Calculated properties

- tetragonal strontium zirconium manganese oxide (Sr2ZrMnO6) (space group P4/mmm): PW91 (remark: not the ground state) magnetic moment per formula unit 3.04 μB
- cubic calcium molybdenum oxide (CaMo2O4) (space group Fd-3m): r²SCAN+U total magnetic moment per formula unit 0.00 μB
- fluorite-type NiSi2: r2SCAN net moment per formula unit 0.00 μB
- hexagonal intermetallic CoNi3 (space group P-6m2): r2SCAN magnetic moment per formula unit 4.12 μB
- tetragonal rubidium magnesium cadmium bromide (Rb2MgCdBr6) (space group P4/m): r2SCAN total spin moment 0.00 μB per formula unit
- tetragonal intermetallic PrCo2Ga7 (space group I4/mmm): r2SCAN (remark: 4f moments left out) total magnetic moment per formula unit 0.00 μB
- trigonal barium vanadium fluoride (BaV2F6) (space group P-31m): PBEsol (remark: not the ground state) magnetic moment 6.00 μB/formula unit
- monoclinic W2TeSeS2 (space group Pm): r²SCAN+D4 total magnetic moment 0.00 μB per formula unit